Computed values

| compound | space group | functional | result |
|---|---|---|---|
| cubic Cd$_{3}$Y | Fm$\bar{3}$m, cubic | r²SCAN | free-carrier plasma energy without interband screening 5.39 eV; lowest plasmon energy 9.46 eV; localized surface plasmon resonance quality factor −ε$_{1}$/ε$_{2}$ at 633 nm 0.15; solar absorptance α$_{s}$ (opaque) 41 %; luminous transmittance T$_{lum}$ for a 10 nm thin film 18 %; avg. Im ε$_{inter}$ for λ from 800 to 2500 nm 13 |
| tetragonal Ba$_{2}$PPd$_{5}$ | I4mm, tetragonal | r²SCAN | free-carrier plasma energy without interband screening 2.90 eV; lowest unscreened intraband plasma energy over electric-field directions 1.00 eV; solar absorptance α$_{s}$ (opaque) 55 %; luminous transmittance T$_{lum}$ for a 10 nm thin film 33 %; width of the hyperbolic region 0.13 eV; avg. Im ε$_{inter}$ for λ from 800 to 2500 nm 13 |
| Sr2Pt4InGa3 | P-4m2 | r²SCAN | free-carrier plasma energy without interband screening 4.79 eV; lowest unscreened intraband plasma energy over electric-field directions 3.48 eV; lowest plasmon energy 12.41 eV; localized surface plasmon resonance quality factor −ε$_{1}$/ε$_{2}$ at 633 nm 0.69; solar absorptance α$_{s}$ (opaque) 33 %; luminous transmittance T$_{lum}$ for a 10 nm thin film 33 % |
| Ca2AgZn4Si3 | P-4m2 | r²SCAN | free-carrier plasma energy without interband screening 4.47 eV; lowest unscreened intraband plasma energy over electric-field directions 2.60 eV; lowest plasmon energy 13.72 eV; solar absorptance α$_{s}$ (opaque) 47 %; luminous transmittance T$_{lum}$ for a 10 nm thin film 26 %; width of the hyperbolic region 0.30 eV |
| trigonal C$_{2}$Sc$_{3}$Se$_{2}$Ti | P3m1, trigonal | r²SCAN | free-carrier plasma energy without interband screening 2.64 eV; lowest unscreened intraband plasma energy over electric-field directions 0.58 eV; lowest plasmon energy 8.79 eV; interband absorption edge 0.36 eV; solar absorptance α$_{s}$ (opaque) 61 %; luminous transmittance T$_{lum}$ for a 10 nm thin film 31 % |
| orthorhombic B$_{4}$Mo$_{3}$Ti$_{3}$ | Amm2, orthorhombic | r²SCAN | free-carrier plasma energy without interband screening 3.86 eV; lowest unscreened intraband plasma energy over electric-field directions 2.98 eV; lowest plasmon energy 22.70 eV; solar absorptance α$_{s}$ (opaque) 44 %; luminous transmittance T$_{lum}$ for a 10 nm thin film 17 %; width of the hyperbolic region 0.00 eV |
| Ca2Pd3ZnSi4 | P-4m2 | r²SCAN | free-carrier plasma energy without interband screening 5.42 eV; lowest unscreened intraband plasma energy over electric-field directions 4.37 eV; lowest plasmon energy 15.40 eV; localized surface plasmon resonance quality factor −ε$_{1}$/ε$_{2}$ at 633 nm 0.88; solar absorptance α$_{s}$ (opaque) 34 %; luminous transmittance T$_{lum}$ for a 10 nm thin film 41 % |
| rhombohedral CaGa$_{4}$Pd$_{2}$Rh | R$\bar{3}$m, rhombohedral | r²SCAN | free-carrier plasma energy without interband screening 4.97 eV; lowest unscreened intraband plasma energy over electric-field directions 3.06 eV; lowest plasmon energy 13.98 eV; localized surface plasmon resonance quality factor −ε$_{1}$/ε$_{2}$ at 633 nm 0.27; solar absorptance α$_{s}$ (opaque) 42 %; luminous transmittance T$_{lum}$ for a 10 nm thin film 36 % |
| rhombohedral Au$_{4}$Mg$_{2}$SnY | R$\bar{3}$m, rhombohedral | r²SCAN | free-carrier plasma energy without interband screening 5.57 eV; lowest plasmon energy 11.73 eV; localized surface plasmon resonance quality factor −ε$_{1}$/ε$_{2}$ at 633 nm 0.39; solar absorptance α$_{s}$ (opaque) 31 %; luminous transmittance T$_{lum}$ for a 10 nm thin film 20 %; width of the hyperbolic region 0.00 eV |
| orthorhombic Ba$_{2}$CdLi$_{2}$ | Immm, orthorhombic | r²SCAN | free-carrier plasma energy without interband screening 2.47 eV; lowest unscreened intraband plasma energy over electric-field directions 2.19 eV; lowest plasmon energy 7.26 eV; localized surface plasmon resonance quality factor −ε$_{1}$/ε$_{2}$ at 633 nm 0.66; solar absorptance α$_{s}$ (opaque) 41 %; luminous transmittance T$_{lum}$ for a 10 nm thin film 44 % |
| Sc2CBi | P63/mmc | r²SCAN | free-carrier plasma energy without interband screening 4.34 eV; lowest unscreened intraband plasma energy over electric-field directions 1.32 eV; lowest plasmon energy 6.60 eV; solar absorptance α$_{s}$ (opaque) 45 %; luminous transmittance T$_{lum}$ for a 10 nm thin film 31 %; width of the hyperbolic region 0.29 eV |
| rhombohedral AuCu$_{2}$Sc$_{4}$Zn | R$\bar{3}$m, rhombohedral | r²SCAN | free-carrier plasma energy without interband screening 4.57 eV; lowest unscreened intraband plasma energy over electric-field directions 4.37 eV; lowest plasmon energy 12.80 eV; localized surface plasmon resonance quality factor −ε$_{1}$/ε$_{2}$ at 633 nm 0.21; solar absorptance α$_{s}$ (opaque) 44 %; luminous transmittance T$_{lum}$ for a 10 nm thin film 47 % |
| rhombohedral Ba$_{2}$NiRhZn$_{6}$ | R$\bar{3}$m, rhombohedral | r²SCAN | free-carrier plasma energy without interband screening 2.62 eV; lowest unscreened intraband plasma energy over electric-field directions 2.21 eV; solar absorptance α$_{s}$ (opaque) 50 %; luminous transmittance T$_{lum}$ for a 10 nm thin film 32 %; avg. Im ε$_{inter}$ for λ from 800 to 2500 nm 25 |
| orthorhombic Al$_{3}$La$_{2}$ | Fdd2, orthorhombic | r²SCAN | free-carrier plasma energy without interband screening 2.08 eV; lowest unscreened intraband plasma energy over electric-field directions 1.60 eV; lowest plasmon energy 12.37 eV; localized surface plasmon resonance quality factor −ε$_{1}$/ε$_{2}$ at 633 nm 0.11; solar absorptance α$_{s}$ (opaque) 40 %; luminous transmittance T$_{lum}$ for a 10 nm thin film 20 % |
| tetragonal Al$_{4}$Ga$_{3}$La$_{2}$Zn | P$\bar{4}$m2, tetragonal | r²SCAN | free-carrier plasma energy without interband screening 4.13 eV; lowest unscreened intraband plasma energy over electric-field directions 3.55 eV; lowest plasmon energy 13.49 eV; localized surface plasmon resonance quality factor −ε$_{1}$/ε$_{2}$ at 633 nm 0.07; solar absorptance α$_{s}$ (opaque) 38 %; luminous transmittance T$_{lum}$ for a 10 nm thin film 17 % |
| tetragonal AgBaSr | I4mm, tetragonal | r²SCAN | free-carrier plasma energy without interband screening 3.31 eV; lowest unscreened intraband plasma energy over electric-field directions 2.98 eV; lowest plasmon energy 5.77 eV; localized surface plasmon resonance quality factor −ε$_{1}$/ε$_{2}$ at 633 nm 0.87; solar absorptance α$_{s}$ (opaque) 44 %; luminous transmittance T$_{lum}$ for a 10 nm thin film 53 % |
| Sr2Pd2Pt2P3 | I-4m2 | r²SCAN | free-carrier plasma energy without interband screening 3.25 eV; lowest unscreened intraband plasma energy over electric-field directions 1.86 eV; lowest plasmon energy 14.60 eV; solar absorptance α$_{s}$ (opaque) 50 %; luminous transmittance T$_{lum}$ for a 10 nm thin film 33 %; width of the hyperbolic region 0.00 eV |
| tetragonal Pd$_{2}$ScSi$_{2}$ | I4/mmm, tetragonal | r²SCAN | free-carrier plasma energy without interband screening 5.37 eV; lowest unscreened intraband plasma energy over electric-field directions 4.41 eV; lowest plasmon energy 16.44 eV; localized surface plasmon resonance quality factor −ε$_{1}$/ε$_{2}$ at 633 nm 0.19; solar absorptance α$_{s}$ (opaque) 40 %; luminous transmittance T$_{lum}$ for a 10 nm thin film 33 % |
| tetragonal Ni$_{2}$ScTh$_{2}$ | P4/mbm, tetragonal | r²SCAN | free-carrier plasma energy without interband screening 3.53 eV; lowest unscreened intraband plasma energy over electric-field directions 3.10 eV; lowest plasmon energy 13.58 eV; localized surface plasmon resonance quality factor −ε$_{1}$/ε$_{2}$ at 633 nm 0.25; solar absorptance α$_{s}$ (opaque) 36 %; luminous transmittance T$_{lum}$ for a 10 nm thin film 21 % |
| orthorhombic Ge$_{4}$Pd$_{4}$Zr$_{3}$ | Immm, orthorhombic | r²SCAN | free-carrier plasma energy without interband screening 1.88 eV; lowest unscreened intraband plasma energy over electric-field directions 1.15 eV; lowest plasmon energy 16.67 eV; solar absorptance α$_{s}$ (opaque) 47 %; luminous transmittance T$_{lum}$ for a 10 nm thin film 22 %; width of the hyperbolic region 0.00 eV |
| Sc2TiPtN | P4/mmm | r²SCAN | free-carrier plasma energy without interband screening 3.50 eV; lowest unscreened intraband plasma energy over electric-field directions 1.89 eV; lowest plasmon energy 12.87 eV; solar absorptance α$_{s}$ (opaque) 50 %; luminous transmittance T$_{lum}$ for a 10 nm thin film 31 %; width of the hyperbolic region 0.00 eV |
| tetragonal AuCNbTi$_{2}$ | P4/mmm, tetragonal | r²SCAN | free-carrier plasma energy without interband screening 2.83 eV; lowest unscreened intraband plasma energy over electric-field directions 2.58 eV; lowest plasmon energy 11.10 eV; solar absorptance α$_{s}$ (opaque) 47 %; luminous transmittance T$_{lum}$ for a 10 nm thin film 17 %; width of the hyperbolic region 0.00 eV |
| tetragonal In$_{2}$LaSb | P4/mmm, tetragonal | r²SCAN+rVV10 | free-carrier plasma energy without interband screening 6.27 eV; lowest unscreened intraband plasma energy over electric-field directions 6.00 eV; lowest plasmon energy 12.48 eV; localized surface plasmon resonance quality factor −ε$_{1}$/ε$_{2}$ at 633 nm 0.98; solar absorptance α$_{s}$ (opaque) 29 %; luminous transmittance T$_{lum}$ for a 10 nm thin film 29 % |
| monoclinic Ca$_{2}$Ni$_{3}$Zn$_{2}$ | C2/m, monoclinic | r²SCAN | free-carrier plasma energy without interband screening 3.88 eV; lowest unscreened intraband plasma energy over electric-field directions 3.27 eV; lowest plasmon energy 11.78 eV; localized surface plasmon resonance quality factor −ε$_{1}$/ε$_{2}$ at 633 nm 0.30; solar absorptance α$_{s}$ (opaque) 39 %; luminous transmittance T$_{lum}$ for a 10 nm thin film 25 % |
| tetragonal Hf$_{2}$Pd$_{3}$Pt | P4mm, tetragonal | r²SCAN | free-carrier plasma energy without interband screening 4.48 eV; lowest unscreened intraband plasma energy over electric-field directions 3.67 eV; lowest plasmon energy 10.99 eV; solar absorptance α$_{s}$ (opaque) 51 %; luminous transmittance T$_{lum}$ for a 10 nm thin film 40 %; width of the hyperbolic region 0.00 eV |
| orthorhombic AlNbPtTi | Pmmm, orthorhombic | r²SCAN | free-carrier plasma energy without interband screening 5.39 eV; lowest unscreened intraband plasma energy over electric-field directions 4.43 eV; lowest plasmon energy 18.81 eV; localized surface plasmon resonance quality factor −ε$_{1}$/ε$_{2}$ at 633 nm 0.35; solar absorptance α$_{s}$ (opaque) 37 %; luminous transmittance T$_{lum}$ for a 10 nm thin film 29 % |
| monoclinic Ag$_{4}$Ba$_{3}$Pd$_{2}$ | C2/m, monoclinic | r²SCAN | free-carrier plasma energy without interband screening 3.80 eV; lowest unscreened intraband plasma energy over electric-field directions 2.82 eV; lowest plasmon energy 7.74 eV; localized surface plasmon resonance quality factor −ε$_{1}$/ε$_{2}$ at 633 nm 0.05; solar absorptance α$_{s}$ (opaque) 51 %; luminous transmittance T$_{lum}$ for a 10 nm thin film 40 % |
| monoclinic Ca$_{2}$MgPd$_{2}$ | C2/c, monoclinic | r²SCAN | free-carrier plasma energy without interband screening 4.12 eV; lowest unscreened intraband plasma energy over electric-field directions 3.59 eV; lowest plasmon energy 8.23 eV; localized surface plasmon resonance quality factor −ε$_{1}$/ε$_{2}$ at 633 nm 1.1; solar absorptance α$_{s}$ (opaque) 35 %; luminous transmittance T$_{lum}$ for a 10 nm thin film 47 % |
| orthorhombic Ag$_{2}$Al$_{3}$HfIrZr$_{2}$ | Amm2, orthorhombic | r²SCAN | free-carrier plasma energy without interband screening 2.88 eV; lowest unscreened intraband plasma energy over electric-field directions 2.54 eV; lowest plasmon energy 15.20 eV; solar absorptance α$_{s}$ (opaque) 47 %; luminous transmittance T$_{lum}$ for a 10 nm thin film 29 %; width of the hyperbolic region 0.00 eV |
| monoclinic La$_{5}$Se$_{7}$ | C2/m, monoclinic | r²SCAN+rVV10 | free-carrier plasma energy without interband screening 1.76 eV; lowest unscreened intraband plasma energy over electric-field directions 0.85 eV; lowest plasmon energy 0.95 eV; interband absorption edge 1.89 eV; width of the transparency window above the plasmon 0.94 eV; solar absorptance α$_{s}$ (opaque) 77 % |
| orthorhombic AlCa$_{2}$Ir$_{2}$Zn | Ibam, orthorhombic | r²SCAN | free-carrier plasma energy without interband screening 3.50 eV; lowest unscreened intraband plasma energy over electric-field directions 2.22 eV; lowest plasmon energy 12.17 eV; localized surface plasmon resonance quality factor −ε$_{1}$/ε$_{2}$ at 633 nm 0.22; solar absorptance α$_{s}$ (opaque) 40 %; luminous transmittance T$_{lum}$ for a 10 nm thin film 25 % |
| orthorhombic P$_{4}$Pd$_{4}$Y$_{3}$ | Immm, orthorhombic | r²SCAN | free-carrier plasma energy without interband screening 3.00 eV; lowest unscreened intraband plasma energy over electric-field directions 2.32 eV; lowest plasmon energy 16.75 eV; solar absorptance α$_{s}$ (opaque) 55 %; luminous transmittance T$_{lum}$ for a 10 nm thin film 32 %; width of the hyperbolic region 0.00 eV |